Calculated properties

We ran PET-OMat-S (machine-learned potential) on MoSi2-type Au2Al in I4/mmm and found that its conventional cell volume is 100.4 Å³ and its number of formula units Z is 2. When KCa4Hg2TlC16 in C2/m is calculated with r2SCAN+rVV10, the conventional cell volume (96 atoms) is 1525 Å³. When SeOF2 in No. 29 is calculated with r2SCAN+D4, the conventional cell volume (16 atoms) is 251.4 Å³ and the volume per atom is 15.71 Å³. When 2H-SnS2 in No. 164 is calculated with PBEsol+D3(BJ), the conventional cell volume is 63.52 Å³ and the number of atoms in the cell is 3.